Computed values

- Zn2(O2)F4 (C2/m): r²SCAN+rVV10 C44 6.5 GPa, C55 6.4 GPa, C66 32.9 GPa, C15 1.9 GPa, C25 -2.6 GPa, C35 -1.3 GPa
- HfTa$_2$N (P4/nmm): PET-OMat-S (machine-learned potential) volume 15.2 Å³ per atom
- GaNbO4 (C2/m): r2SCAN (remark: without LO-TO splitting) maximum zone-center phonon frequency (no LO-TO splitting) 919 cm^-1
- F$\bar{4}$3m GaSb(110) covered by Fm$\bar{3}$m PbS(100): r²SCAN+rVV10 work of separation 0.50 J m⁻², closest atomic contact across the interface 2.40 angstrom
- As$_{29}$Ge$_{19}$Si$_{11}$Se$_{41}$ glass: r²SCAN+rVV10 (remark: a learned potential made the glass) specific heat capacity in the harmonic approximation at 100 K 0.221 kJ/(kg K), specific heat capacity in the harmonic approximation at 150 K 0.272 kJ/(kg K), specific heat capacity in the harmonic approximation at 200 K 0.300 kJ/(kg K), specific heat capacity in the harmonic approximation at 250 K 0.316 kJ/(kg K), specific heat capacity in the harmonic approximation at 300 K 0.326 kJ/(kg K), specific heat capacity in the harmonic approximation at 400 K 0.336 kJ/(kg K)
- La3Pd2Zn2Si4 (Immm): r2SCAN interband imaginary permittivity ε″ at 3 eV 8.9, interband imaginary permittivity ε″ at 5 eV 8.2
- AgSc(SeO$_4$)$_2$ (C2/m): r2SCAN electronic dielectric constant 3.23, lattice contribution to the permittivity ε$_{latt}$ 6.34, n 1.80, Δn 0.058, sub-bandgap reflectance 0.081, clamped-ion polarisability 17.9 Å³ per formula unit
- ordered Ga$_{0.25}$Al$_{0.75}$N (Cm), hole transport: PBEsol on HSE06 bands + SOC all-valley density-of-states mass m$_{DOS}$ at 300 K 1.8 m_0, effective DOS at 300 K 6.1 ×10¹⁹ per cm³, modeled Seebeck coefficient at a carrier concentration of 1 × 10¹⁸ cm⁻³ and 300 K 520 uV/K, modeled maximum power factor at 300 K 18 μW/(cm K²), electronic dielectric constant 4.30, static dielectric constant ε$_0$ 8.4
- ZrNiPdAl (P63mc): r2SCAN electric field gradient V$_{zz}$ at Al 3.70 ×10²¹ V/m², asymmetry parameter η of the Al EFG tensor 0.00, Al quadrupolar coupling magnitude 13.1 MHz, highest-frequency Al NQR line 3.94 MHz
- YAg$_4$In (F$\bar{4}$3m): r2SCAN (remark: metallic, and in good metals electrons carry most of the heat) bulk/shear modulus ratio 2.29, longitudinal speed of sound 4.07 km/s, sound velocity v$_T$ (shear mode) 2.14 km/s, mean sound velocity v$_m$ 2.39 km/s, θ$_{Debye}$ 262 K, κ$_{ph}$,min 0.63 W/(m·K)
- BeBrCl (Ima2): r²SCAN+rVV10 slope of E$_g$ versus pressure -187 meV/GPa, calculated dE_g/d ln V 1.97 eV, calculated hydrostatic deformation potential of the lowest direct gap (dE/d ln V) 2.66 eV, bulk modulus of elasticity 10.6 GPa
- SrMg$_5$Ag$_2$ (Immm): r2SCAN ρλ along the worst axis 13.9 ×10⁻¹⁶ Ω m²
- ZnFe(CO$_3$)$_2$ (P$\bar{1}$): r²SCAN+U shifted to the HSE06 gap absorption threshold for vertical transitions at α = 1 μm⁻¹ 4.61 eV, calculated absorption onset relative to the band gap 0.65 eV, absorption threshold for vertical transitions at α = 10 μm⁻¹ 6.24 eV, α at 589 nm (direct transitions only) 0.00 per μm, ideal PCE at 0.5 μm absorber thickness (direct transitions only) 0.0 %
- CaB2C (P42/mbc): r2SCAN avg. Bader charge (Ca) 1.40 e, avg. Bader charge (B) 0.55 e, avg. Bader charge (C) -2.49 e
- YPS (Pnma): HSE06 + SOC carrier concentration n = p in the undoped material at 600 K 2.6e+16 per cm³, carrier concentration n = p in the undoped material at 900 K 8.2e+17 per cm³
- In$_2$AlP$_3$ (I$\bar{4}$m2): r²SCAN + SOC intrinsic Seebeck coefficient at 900 K -340 uV/K
- Ba$_8$RhIr$_2$ (C2/m): r²SCAN+rVV10 monolayer thickness excluding van der Waals radii 4.51 angstrom, basal spacing of the crystal 7.58 angstrom, shortest interlayer contact 4.58 angstrom
- Ga$_4$NAs$_3$ (Cm), shear strain of +0.75% between the [010] and [100] directions: PBEsol near-Fermi-level density of states (DOS, window half-width ≈ 0.2 eV) 0.061 states/eV per atom, energy relative to the unstrained structure 0.129 meV atom⁻¹, shear component of the stress tensor 0.283 GPa
- Pb$_2$CdSn$_3$Se$_6$ (C2/m): r2SCAN volume 27.7 Å³ per atom
- TaVMn$_4$ (F$\bar{4}$3m): r2SCAN lightness (L*) 81, CIE a* 1, CIE 1976 b* coordinate 0.00, chroma (C*$_{ab}$) 1
- Cu2Au3Al (Cmmm): r2SCAN formation energy -0.19 eV per atom
- ScPd$_7$As$_2$ (I4/mmm): r2SCAN incompressibility 154 GPa
- CuScInS$_4$ (Imma): r²SCAN+rVV10 calculated density 4.13 g/cm^3, energy relative to competing phases 93 meV atom⁻¹, cohesive energy 4.40 eV per atom, electronic DOS g(E$_F$) 0.72 per eV per atom
- SrBiCr2O6 (P1): r²SCAN+U shifted to the HSE06 gap refractive index at 589 nm in a direction 48° from the a axis 2.69, refractive index at 589 nm in a direction 42° from the a axis 2.68, refractive index n at 23° from [010] (λ = 589 nm) 3.05